Formula  Symmetry  Theory  Remark  Result
SrH4P2O6  P-1  r²SCAN+rVV10  -  C11 58.0 GPa; C12 26.1 GPa; C13 26.9 GPa; C22 99.3 GPa; C23 22.5 GPa; C33 40.9 GPa
CdAs2  P21/c  r²SCAN+rVV10  -  C46 4.0 GPa
SrIn4Ga3  P4/mmm  DFT-r2SCAN  -  C11 53.0 GPa; C12 53.0 GPa; C13 33.2 GPa; C33 87.6 GPa; C44 29.1 GPa; C66 14.0 GPa
C16H20MnN8O6  P-1  r²SCAN+rVV10  -  C11 28.1 GPa; C12 14.6 GPa; C13 26.2 GPa; C22 21.0 GPa; C23 16.5 GPa; C33 96.1 GPa
HgBeS2  Cm  DFT-r2SCAN  -  C11 132 GPa; C12 35.3 GPa; C13 53.8 GPa; C22 113 GPa; C23 58.2 GPa; C33 137 GPa
SrZr(BO3)2  R-3  DFT-r2SCAN  -  C11 243 GPa; C12 78.0 GPa; C13 76.4 GPa; C33 113 GPa; C44 36.7 GPa; C14 16.8 GPa
La3Pd4Ga2  C2/m  DFT-r2SCAN  -  C44 9.7 GPa; C55 21.9 GPa; C66 15.5 GPa; C15 -8.6 GPa; C25 -15.4 GPa; C35 -3.5 GPa
Rh5Pt4  I4/mmm  DFT-r2SCAN  -  C11 446 GPa; C12 172 GPa; C13 217 GPa; C33 405 GPa; C44 147 GPa; C66 97.9 GPa
ZnInGaTe4  I-4  r²SCAN+rVV10 and r²SCAN  -  C11 53.0 GPa; C12 31.1 GPa; C13 24.6 GPa; C33 50.0 GPa; C44 24.7 GPa; C66 32.0 GPa
SrLuCuS3  Cmcm  DFT-r2SCAN  -  C44 3.2 GPa; C55 39.4 GPa; C66 49.1 GPa
La4AlSi3  Pmm2  DFT-r2SCAN  -  C11 119 GPa; C12 38.7 GPa; C13 27.4 GPa; C22 107 GPa; C23 45.3 GPa; C33 116 GPa
La2Pd5Ag  I4/mmm  DFT-r2SCAN  -  C11 171 GPa; C12 75.8 GPa; C13 84.3 GPa; C33 173 GPa; C44 46.6 GPa; C66 44.0 GPa
TaNbCu2Al2  Amm2  DFT-r2SCAN  -  C44 106 GPa; C55 104 GPa; C66 108 GPa
PtTe  Cmcm  DFT-r2SCAN  -  C11 236 GPa; C12 53.9 GPa; C13 73.1 GPa; C22 107 GPa; C23 86.7 GPa; C33 118 GPa
TcC4H6S4  C2/m  r²SCAN+rVV10  -  C11 30.6 GPa; C12 7.8 GPa; C13 13.2 GPa; C22 17.7 GPa; C23 7.5 GPa; C33 26.0 GPa
Sr2ZnAl2  C2/m  DFT-r2SCAN  -  C46 -2.2 GPa
NiAl  C2/m  DFT-r2SCAN  -  C11 328 GPa; C12 106 GPa; C13 88.7 GPa; C22 221 GPa; C23 163 GPa; C33 258 GPa
C15H13NO  Cc  r²SCAN+rVV10  -  C11 27.5 GPa; C12 5.8 GPa; C13 9.9 GPa; C22 25.6 GPa; C23 10.8 GPa; C33 14.7 GPa
CuPdO3  Cmmm  DFT-r2SCAN  elastically unstable  C11 296 GPa; C12 140 GPa; C13 123 GPa; C22 379 GPa; C23 161 GPa; C33 318 GPa
BaYGe4N7  P63mc  DFT-r2SCAN  -  C11 280 GPa; C12 98.2 GPa; C13 90.3 GPa; C33 299 GPa; C44 88.9 GPa
CrH2P3O10  P21/c  r²SCAN+U  -  C46 -9.1 GPa
Na3PaS4  Cmmm  DFT-r2SCAN  -  C44 21.6 GPa; C55 23.0 GPa; C66 20.5 GPa
Sc3ZrCo4  P4/mmm  DFT-r2SCAN  -  C11 203 GPa; C12 71.2 GPa; C13 59.3 GPa; C33 213 GPa; C44 64.8 GPa; C66 77.8 GPa
Ca2CrN2  C2/m  DFT-r2SCAN  -  C46 -8.9 GPa
TiPdAuZn  F-43m  DFT-r2SCAN  -  C11 170 GPa; C12 155 GPa; C44 60.4 GPa
MgZr5N6  C2/m  DFT-r2SCAN  -  C11 461 GPa; C12 127 GPa; C13 144 GPa; C22 463 GPa; C23 147 GPa; C33 440 GPa
ordered In0.5Ga0.5F2  Cmcm  DFT-r2SCAN  elastically unstable  C11 139 GPa; C12 21.8 GPa; C13 22.6 GPa; C22 41.9 GPa; C23 38.8 GPa; C33 120 GPa
Ce2SbON  I-4m2  DFT-r2SCAN  -  C11 168 GPa; C12 63.0 GPa; C13 47.3 GPa; C33 108 GPa; C44 20.1 GPa; C66 73.7 GPa
CoCrS3  P21/m  DFT-r2SCAN  -  C11 158 GPa; C12 49.1 GPa; C13 43.5 GPa; C22 199 GPa; C23 46.5 GPa; C33 119 GPa
YbGa2  P6/mmm  DFT-r2SCAN  -  C11 153 GPa; C12 35.7 GPa; C13 46.5 GPa; C33 42.1 GPa; C44 56.6 GPa
BaSrNF  R3m  DFT-r2SCAN  -  C11 104 GPa; C12 39.3 GPa; C13 18.6 GPa; C33 98.5 GPa; C44 7.5 GPa; C14 -2.5 GPa
CaAl2Te4  I422  r²SCAN+rVV10  -  C11 37.6 GPa; C12 29.4 GPa; C13 17.2 GPa; C33 88.4 GPa; C44 21.7 GPa; C66 19.1 GPa